Calculated properties

Within DFT-r2SCAN, Si on Ga's site next to Zr on Ga's site in β-Ga2O3 (C2/m) is found to have an energy of the lowest-lying structure found with net charge +2 and pair distance 4.47 Å, referenced to the closest pair of 0.02 eV.

Within DFT-r2SCAN, Zr2Co2Al (P4/mbm) is found to have an unscreened free-carrier plasma energy ħω_p of 2.76 eV, a smallest principal value of unscreened ħω_p of 2.52 eV, a lowest plasmon energy of 16.38 eV, a solar energy absorption of an opaque layer of 41 %, a T<sub>vis</sub> of a 10 nm film of 18 % and a width of the hyperbolic region of 0.00 eV.

rhombohedral Pd<sub>4</sub>Al<sub>3</sub>Si (R3) was studied in DFT-r2SCAN, where its R at λ = 450 nm equals 48 %, its R at λ = 550 nm equals 52 %, its R at λ = 633 nm equals 50 % and its R at λ = 650 nm equals 48 %.

Within DFT-r2SCAN, tetragonal BiCu<sub>3</sub>Se<sub>4</sub> (I-42m) is found to have a Cu–Se nearest-neighbor distance of 2.39 Å and a Bi–Se nearest-neighbor distance of 2.75 Å.

Within DFT-r2SCAN, Sc9Sn3N2 (P-3m1) is found to have a 3d-projected local density of states at the Fermi level per eV per scandium atom of 0.88, a 5s-projected local density of states at the Fermi level per eV per tin atom of 0.004, a 5p-projected local density of states at the Fermi level per eV per tin atom of 0.087 and a 2p-projected local density of states at the Fermi level per eV per nitrogen atom of 0.043.

Within r2SCAN+rVV10, cubic MgCd<sub>7</sub>Te<sub>8</sub> (F-43m) is found to have an average Bader volume of Mg of 7.7 Å^3, an average Bader volume of Cd of 24.5 Å^3 and an average Bader volume of Te of 46.4 Å^3.

hexagonal Ga<sub>4</sub>TeSe<sub>3</sub> (P6<sub>3</sub>mc) (+1.5% axial strain in the [1-100] direction) was studied in DFT (LDA) (remark: doubtful: the gap is so narrow that the bands may be inverted), where its m<sub>e</sub>* equals 0.06 m_e.

Within r2SCAN+rVV10, triclinic PbCl<sub>6</sub>F<sub>2</sub> (P-1) is found to have an E_above_hull of 95 meV atom⁻¹, an atomisation energy per atom of 2.33 eV/atom, a density of 3.51 g/cm^3 and a ΔE<sub>f</sub> with SOC of -0.882 eV/atom.

Within DFT-r2SCAN, orthorhombic Ti<sub>4</sub>IrC<sub>2</sub> (Cmcm) is found to have a Drude plasma frequency of 2.44 eV, a root-mean-square Fermi velocity of 2.95 ×10⁵ m/s, a λ × ρ<sub>0</sub> of 26.9 ×10⁻¹⁶ Ω m², a lowest plasma frequency ω<sub>p</sub> of 1.76 eV, a largest principal plasma frequency of 3.28 eV and a product of bulk resistivity and mean free path (ρ<sub>0λ</sub>) along the optimal axis of 16.9 ×10⁻¹⁶ Ω m².

tetragonal Ni<sub>3</sub>P<sub>2</sub> (P-4m2) (+3% axial strain in the [100] direction) was studied in DFT-r2SCAN, where its calculated bandgap equals 0.00 eV.

Within DFT-HSE06, orthorhombic NbTa<sub>3</sub> (Immm) (pressure: 8 GPa) is found to have a wavenumber of the lowest-lying optical phonon at the Brillouin zone centre (negative if imaginary) of 104.6 cm⁻¹.

A neutral Ge monovacancy (V<sub>Ge</sub>) (site 4 of 4) in orthorhombic SnSiGe<sub>2</sub> (Pmc2<sub>1</sub>) (32-atom supercell, elemental reference states) was studied in GAM (remark: doubtful: it includes the strain energy of another functional's geometry), where its defect formation energy equals 0.95 eV.

Within DFT-HSE06, the (110) face of orthorhombic BaVS<sub>3</sub> (C222<sub>1</sub>) (17.2 Å thick film) is found to have a total magnetic moment per atom of 0.20 μ_B/atom.

trigonal CsScHgBr<sub>6</sub> (P312) (pressure: 1 GPa) was studied in DFT-r2SCAN, where its wavenumber of the lowest-lying optical phonon at the Brillouin zone centre (negative if imaginary) equals 14.55 cm⁻¹, its orientationally averaged electronic relative permittivity ε<sub>r</sub>,∞ equals 3.412, its mean long-wavelength refractive index equals 1.847 and its birefringence (n<sub>e</sub> − n<sub>o</sub>) equals -0.198.

Within DFT-r2SCAN, trigonal CaScRuO<sub>6</sub> (P-31c) is found to have a magnetic moment at the Ru site of 0.61 Bohr magnetons.

Holes in Cs2NaAl3F12 (R-3m) was studied in r2SCAN+SOC (remark: The holes are so heavy that they may hop rather than move in bands, which the calculation assumes), where its peak thermoelectric power factor per relaxation time at 300 K equals 7.6 ×10¹⁰ W/(m K² s), its peak thermoelectric power factor per relaxation time at 600 K equals 7.4 ×10¹⁰ W/(m K² s) and its peak thermoelectric power factor per relaxation time at 900 K equals 7.7 ×10¹⁰ W/(m K² s).